Computed values

At the optB88-vdW level, hexagonal AlHfTi$_{6}$ (space group P$\bar{6}$m2) shows a density of states N(E) averaged over approximately E$_{F}$ ± 0.4 eV of 1.174 states/eV per atom and a mixing energy relative to Ti$_{3}$Al and Ti$_{3}$Hf in the P63/mmc structure of 63.07 meV per atom. According to DFT-r2SCAN, substitutional Pb on the In site ($\mathrm{Pb_{In}}$) (site 4 of 6) in triclinic In$_{6}$Ag$_{2}$Au$_{5}$Sb$_{2}$ (space group P1) (1 in 12) has a density of states N(E) averaged over approximately E$_{F}$ ± 0.4 eV of 0.311 states/eV per atom. At the HSE12s level, monoclinic ZnLiPd$_{2}$Pt$_{4}$Mg$_{8}$ (space group P2/m) shows a density of states N(E) averaged over approximately E$_{F}$ ± 0.4 eV of 0.288 states/eV per atom. At the DFT-PBEsol level, Br substituting for Cl in La5Sn3Cl (space group P63/mcm) (1 in 4) shows a density of states N(E) averaged over approximately E$_{F}$ ± 0.4 eV of 0.851 states/eV per atom. According to DFT-PBEsol, a neutral Pt vacancy in Rh3PtAl4 (space group P4/mmm) (32-atom cell) has a density of states N(E) averaged over approximately E$_{F}$ ± 0.4 eV of 0.310 states/eV per atom. At the r²SCAN+SOC level, orthorhombic Zn$_{4}$AuIr$_{2}$ (space group Cmmm) shows a density of states N(E) averaged over approximately E$_{F}$ ± 0.4 eV of 0.306 states/eV per atom. According to DFT-PBEsol, tetragonal HfGeSe$_{4}$ (space group I4$_{1}$/a) has a density of states N(E) averaged over approximately E$_{F}$ ± 0.4 eV of 0.281 states/eV per atom, a Hill shear modulus of 26.88 GPa, an isotropic Young's modulus in the Voigt–Reuss–Hill (VRH) scheme of 72.53 GPa, an elastic tensor component C$_{11}$ of 126.6 GPa, an elastic tensor component C$_{12}$ of 66.49 GPa and an elastic tensor component C$_{13}$ of 50.78 GPa. According to DFT-r2SCAN, Au9CuAg2 (space group Cmmm) (at 8 GPa) has a density of states N(E) averaged over approximately E$_{F}$ ± 0.4 eV of 0.252 states/eV per atom. According to DFT-PBEsol, trigonal Co$_{7}$Rh$_{5}$ (space group P3m1) has a density of states N(E) averaged over approximately E$_{F}$ ± 0.4 eV of 1.208 states/eV per atom, an electron spin polarization in an energy window around E$_{F}$ of -11.01 % and a largest on-site spin moment of 1.912 μB. In experiments on CrN (NaCl type), the ordered moment is 2.4 μB (for Cr, low temperature, neutron diffraction). At the r²SCAN+rVV10 level, tetragonal CrN (space group I4/mmm) shows a density of states N(E) averaged over approximately E$_{F}$ ± 0.4 eV of 0.117 states/eV per atom and a largest on-site spin moment of 2.431 μB. According to HSE03, monoclinic Co$_{9}$WNbTa (space group C2) has a density of states N(E) averaged over approximately E$_{F}$ ± 0.4 eV of 0.527 states/eV per atom. At the DFT-PBEsol level, monoclinic TiHf$_{5}$N$_{5}$ (space group C2/m) shows a density of states N(E) averaged over approximately E$_{F}$ ± 0.4 eV of 0.388 states/eV per atom. At the DFT-r2SCAN level, a neutral Cu vacancy ($\mathrm{V_{Cu}}$) (site 7 of 7) in orthorhombic SnAlCu$_{14}$ (space group Amm2) (48-atom cell) shows a density of states N(E) averaged over approximately E$_{F}$ ± 0.4 eV of 0.290 states/eV per atom. At the DFT (LDA) level, a neutral Cu vacancy ($\mathrm{V_{Cu}}$) (next to 10 Cu) in triclinic ZnCu$_{11}$Y (space group P$\bar{1}$) (26-atom cell) shows a density of states N(E) averaged over approximately E$_{F}$ ± 0.4 eV of 0.371 states/eV per atom. At the DFT-PBEsol level, a neutral Ni vacancy ($\mathrm{V_{Ni}}$) in monoclinic NiHf$_{2}$Si$_{2}$ (space group C2/m) (30-atom cell) (remark: doubtful: the average over energy may be far from the value at the Fermi level itself, and can even change the other way) shows a density of states N(E) averaged over approximately E$_{F}$ ± 0.4 eV of 0.492 states/eV per atom. At the mBEEF level, In substituting for Zn (next to 1 Co, 2 Mg and 9 Zn) in MgCoZn11 (space group P-1) (1 in 22) shows a density of states N(E) averaged over approximately E$_{F}$ ± 0.4 eV of 0.342 states/eV per atom. At the GAM level, orthorhombic V$_{3}$C (space group Pmmn) shows a density of states N(E) averaged over approximately E$_{F}$ ± 0.4 eV of 0.651 states/eV per atom. According to BEEF-vdW, TaTiRh2Cu8 (space group P-4m2) has a density of states N(E) averaged over approximately E$_{F}$ ± 0.4 eV of 0.533 states/eV per atom. At the DFT (LDA) level, trigonal NbSi$_{2}$C$_{3}$ (space group P3m1) (at 9 GPa) shows a density of states N(E) averaged over approximately E$_{F}$ ± 0.4 eV of 0.235 states/eV per atom. At the r²SCAN+rVV10 level, HfZr2NbSe8 (space group P2/m) shows a density of states N(E) averaged over approximately E$_{F}$ ± 0.4 eV of 0.298 states/eV per atom. At the r²SCAN+D3(BJ) level, monoclinic Sn$_{4}$AuAg$_{11}$ (space group Pm) (far pair) (remark: doubtful) shows a density of states N(E) averaged over approximately E$_{F}$ ± 0.4 eV of 0.276 states/eV per atom. According to vdW-DF, tetragonal MoV$_{2}$Si$_{2}$ (space group P4/mbm) has a density of states N(E) averaged over approximately E$_{F}$ ± 0.4 eV of 0.817 states/eV per atom. According to AM05, tetragonal AuCuLa$_{10}$ (space group I4/mmm) has a density of states N(E) averaged over approximately E$_{F}$ ± 0.4 eV of 1.340 states/eV per atom and a mixing energy relative to La$_{5}$Au and La$_{5}$Cu in the P4/mmm structure of 3.387 meV per atom. At the DFT-PBEsol level, cubic NiSeO (space group P2$_{1}$3) shows a density of states N(E) averaged over approximately E$_{F}$ ± 0.4 eV of 0.618 states/eV per atom.